Computed values

When CuMnO3F [C2/m, monoclinic] is calculated with r²SCAN+U, the volume of the unit cell is 229.0 Å³, the number of formula units Z is 4 and the volume per atom is 9.540 Å³.
When orthorhombic Zr7Ni10 [Cmce, orthorhombic] is calculated with r2SCAN meta-GGA, the volume of the unit cell is 1026 Å³ and the number of atoms in the cell is 68.
When Na4Pb [I4/m, tetragonal] is calculated with r2SCAN meta-GGA, the volume of the unit cell is 298.1 Å³, the number of formula units Z is 2 and the volume per atom is 29.81 Å³.
When ZrRu2Si2 [I4/mmm, tetragonal] is calculated with DFT (PBE), the volume of the unit cell (Z = 2) is 157.3 Å³.